With SCAN0, we obtain for Na2CdSnSSe3 in Cm a volume of the conventional unit cell of 463.7 Å³, a number of atoms in the cell of 16 and a volume per atom of 28.98 Å³.

With LDA, we obtain for CsKMg2As2 in P4mm a volume of the conventional unit cell of 163.7 Å³ and a number of formula units Z of 1.

With r²SCAN, we obtain for CuInGa in P4/nmm, tetragonal a volume of the conventional unit cell of 110.1 Å³, a number of formula units Z of 2 and a volume per atom of 18.35 Å³.

Calculations on TiCo<sub>2</sub>Be in Fm-3m, cubic with PBE yield a volume of the conventional unit cell (16 atoms) of 174.0 Å³.

With PBEsol, we obtain for Mo<sub>2</sub>CrPtN in P4/mmm, tetragonal a volume of the conventional unit cell (Z = 1) of 62.95 Å³.

Calculations on CsK2P in Fm-3m with MS2 yield a volume of the conventional unit cell of 533.7 Å³ and a number of atoms in the cell of 16.

With r²SCAN, we obtain for Ti<sub>6</sub>PtAs<sub>2</sub> in P-62m, hexagonal a volume of the conventional unit cell of 146.6 Å³ and a number of formula units Z of 1.

With r2SCAN+rVV10, we obtain for Ge2TeSe in Pmc21 a volume of the conventional unit cell of 208.4 Å³ and a number of formula units Z of 2.

Calculations on Al<sub>2</sub>O<sub>3</sub> (aluminum(III) oxide) in C2/m, monoclinic with PBEsol yield a volume of the conventional unit cell of 272.0 Å³ and a number of atoms in the cell of 30.

With r2SCAN+rVV10, we obtain for Rb<sub>3</sub>Ce<sub>2</sub>TbS<sub>6</sub> in C2/m, monoclinic a volume of the conventional unit cell of 690.7 Å³, a number of atoms in the cell of 24 and a volume per atom of 28.78 Å³.

With r2SCAN+rVV10, we obtain for Rb<sub>5</sub>RuO<sub>4</sub> in P4/nmm, tetragonal a volume of the conventional unit cell of 676.2 Å³ and a number of formula units Z of 2.

With rev-vdW-DF2, we obtain for RbTaCl<sub>6</sub> in C2/c, monoclinic a volume of the conventional unit cell of 866.9 Å³, a number of formula units Z of 4 and a volume per atom of 27.09 Å³.

Calculations on YAG (yttrium aluminium garnet) with r²SCAN yield a volume of the conventional unit cell of 1733 Å³, a number of atoms in the cell of 160 and a volume per atom of 10.83 Å³.

Calculations on hexagonal La2O3 in P-3m1 with PET-MAD-S 1.6 (machine-learned potential) yield a volume of the conventional unit cell of 81.49 Å³ and a number of formula units Z of 1.

Calculations on Sr<sub>2</sub>ZnRhO<sub>6</sub> in Fm-3m, cubic with r²SCAN yield a volume of the conventional unit cell of 490.0 Å³ and a number of formula units Z of 4.

With r²SCAN, we obtain for Y3Bi5O12 in Fmm2 a volume of the conventional unit cell of 2667 Å³ and a number of atoms in the cell of 160.

Calculations on RbYAs<sub>4</sub>O<sub>12</sub> in C2/c, monoclinic with r2SCAN+rVV10 yield a volume of the conventional unit cell (Z = 4) of 1015 Å³.

With SevenNet-0 (machine-learned potential), we obtain for TaWN in P4/nmm, tetragonal a volume of the conventional unit cell of 75.53 Å³ and a number of atoms in the cell of 6.

With MEAM (force field), we obtain for CoNi<sub>2</sub>Al<sub>3</sub> in Cmmm, orthorhombic a volume of the conventional unit cell (Z = 2) of 143.0 Å³ and a volume per atom of 11.92 Å³.

Calculations on KZnP in P6<sub>3</sub>/mmc, hexagonal with r²SCAN yield a volume of the conventional unit cell (6 atoms) of 145.2 Å³ and a volume per atom of 24.20 Å³.

Calculations on MgSc<sub>2</sub>Te<sub>4</sub> in R-3m, rhombohedral with r2SCAN+rVV10 yield a volume of the conventional unit cell (hexagonal axes, 21 atoms) of 607.3 Å³ and a volume per atom of 28.92 Å³.

Calculations on Fe<sub>7</sub>Pd<sub>9</sub> in I4/mmm, tetragonal with PBEsol (remark: not the ground state) yield a volume of the conventional unit cell (Z = 2) of 429.5 Å³.

With MACE-MPA-0 (machine-learned potential), we obtain for Hf2ZrGeSe8 in R3m a volume of the conventional unit cell (hexagonal axes) of 796.6 Å³ and a number of atoms in the cell of 36.

Calculations on Mg<sub>2</sub>NbN<sub>3</sub> in P2<sub>1</sub>/c, monoclinic with r²SCAN yield a volume of the conventional unit cell of 252.7 Å³ and a number of formula units Z of 4.